Computed values

Calculations on HfGeN₂O (Cc) with PBEsol yield an electron effective mass of 0.64 m0.